Simulation summary

Crystal	Symmetry	Theory	Result
AgAuBaSiTe4	C2, #5	r²SCAN+rVV10	energy above hull 33 meV/atom; cohesive energy 3.60 eV/atom; density 6.37 g/cm³; formation energy with spin-orbit coupling -0.584 eV/atom
Br4I3SeTa3	P3m1, #156	r²SCAN+rVV10	energy above hull 17 meV/atom; cohesive energy 4.31 eV/atom; density 7.10 g/cm³; formation energy with spin-orbit coupling -0.845 eV/atom
NbPbRbSe4	P21/m, #11	r²SCAN+rVV10	energy above hull 41 meV/atom; cohesive energy 4.03 eV/atom; density 5.18 g/cm³; formation energy with spin-orbit coupling -0.923 eV/atom
K2O7Si2Sn2	P-3m1, #164	DFT (r2SCAN)	energy above hull 0.0 meV/atom; cohesive energy 5.28 eV/atom; density 3.95 g/cm³; formation energy with spin-orbit coupling -2.398 eV/atom
C17H15NO5	P-1, #2	r²SCAN+rVV10	energy above hull 440 meV/atom; cohesive energy 4.91 eV/atom; density 1.51 g/cm³
AlCsO8Se2	C2/m, #12	DFT (r2SCAN)	energy above hull 0.0 meV/atom; cohesive energy 4.18 eV/atom; density 3.87 g/cm³
AgSe3U	R-3, #148	r²SCAN+rVV10	energy above hull 59 meV/atom; cohesive energy 4.37 eV/atom; density 7.33 g/cm³; formation energy with spin-orbit coupling -0.937 eV/atom
BiCdRbTe3	P21/m, #11	r²SCAN+rVV10	energy above hull 5 meV/atom; cohesive energy 2.69 eV/atom; density 5.81 g/cm³; formation energy with spin-orbit coupling -0.611 eV/atom
Ag5Ba2CeS6	C2/m, #12	DFT (r2SCAN)	energy above hull 0.0 meV/atom; cohesive energy 4.12 eV/atom; density 5.71 g/cm³
Cs2NaScSb2	Ibam	r²SCAN+rVV10	energy above hull 0.0 meV/atom; cohesive energy 2.93 eV/atom; density 4.13 g/cm³; formation energy with spin-orbit coupling -0.853 eV/atom
BeEuF6Rb	P21/m, #11	DFT (r2SCAN)	energy above hull 0.0 meV/atom; cohesive energy 5.00 eV/atom; density 4.67 g/cm³
CsMnMo2O8	C2/m, #12	r²SCAN+U	energy above hull 4 meV/atom; density 3.68 g/cm³